GGA-PBE predicts that TaWNi2B2 (P21/m) has a cell volume V of 128.6 Å³ and a number of atoms in the cell of 12.
SevenNet-l3i5+D3(BJ) (machine-learned potential) gives HfTiCl8 (P2) a cell volume V of 258.8 Å³, a number of formula units Z of 1 and a volume per atom of 25.88 Å³.
RPBE predicts that Bi2I4O13 (P212121) (remark: it relaxed far from the starting structure) has a cell volume V of 1532 Å³, a number of formula units Z of 4 and a volume per atom of 20.16 Å³.
HSE predicts that MgZnLa2Al2 (Immm, orthorhombic) has a cell volume V of 304.7 Å³ and a number of formula units Z of 2.
r²SCAN gives ScHf2Sb (P42/mmc, tetragonal) a cell volume V (Z = 2) of 173.5 Å³.
vdW-DF-C09 gives ScCuIn (P63/mmc, hexagonal) a cell volume V (Z = 2) of 108.8 Å³.
r²SCAN predicts that SrLa8Ir4 (C2/m, monoclinic) has a cell volume V of 933.4 Å³ and a number of formula units Z of 2.
r²SCAN gives RbAg2SbS4 (I-42m) a cell volume V (Z = 2) of 417.8 Å³ and a volume per atom of 26.11 Å³.